First-principles data

MgCd₂Se₃ (Imm2) by r2SCAN + spin-orbit coupling -> Seebeck tensor component Saa at 900 K without doping -612 μV K⁻¹, Seebeck coefficient along b at zero doping and T = 900 K -732 μV K⁻¹, undoped c-axis Seebeck coefficient at 900 K -690 μV K⁻¹
Ni3Se4O10Cl2 (C2/m) by r2SCAN+U -> elastic shear modulus 29.0 GPa, modulus of elasticity in tension 72.8 GPa, negative ratio of transverse to axial strain 0.25, density 4.32 g/cm^3, K 46.1 GPa, elastic anisotropy (universal index) 0.66
PtIr2(NH3)10Cl10 (C2/m) by r2SCAN+rVV10 -> electron effective mass 0.62 m0
In₂AlGaNAs₃ (Cm) by HSE06 (remark: without LO-TO splitting) -> highest-frequency Γ mode without LO–TO splitting 605 1/cm
SbP₂ (C2/m) by r2SCAN+rVV10 -> E_f 0.05 eV atom⁻¹
Mg8SiSn3 (Pm-3m), (111) surface, 7.7 Å film by HSE06 -> conduction band minimum below the vacuum level 2.83 eV
Li₈N₂Se (I4₁md), Ce substitutional on Li (Ce_Li), site 4a at 0 0 0.42 by r2SCAN with HSE06 band edges -> ZPL energy for electron capture by the +3 charge state 1.57 eV, Franck–Condon relaxation energy on electron trapping by the +3 charge state 1.26 eV
Ca₂BiAsO₆ (Cmc2₁) by r²SCAN (remark: doubtful: two programs disagree under PBEsol) -> As–neighbour distance averaged over the 4 closest atoms 1.705 Å
Ac2Fe3CoSi4 (P-4m2) by r²SCAN -> ⟨q_Bader⟩(Ac) 1.67 e, ⟨q_Bader⟩(Fe) -0.13 e, ⟨q_Bader⟩(Co) -0.43 e, ⟨q_Bader⟩(Si) -0.63 e
Sn2Ge2SSe7 (P1), Al substituting for Ge (next to 6 Se), 1 in 4 by HSE06+D3(BJ) -> ΔE_sub -1.20 eV
Ti₂PdZn₃ (Fmmm) by r²SCAN -> bulk modulus B0 122 GPa
ScOsGe (P6̄2m) by PBEsol + spin-orbit coupling -> electron-phonon coupling strength 0.37, share of the total EPC constant due to the three lowest-frequency phonon branches 26 %, superconducting Tc 0.16 K, superconducting critical temperature Tc (anisotropic calculation) 0.34 K, critical temperature Tc estimated with McMillan's equation 0.18 K, critical temperature Tc estimated with the Allen–Dynes equation 0.19 K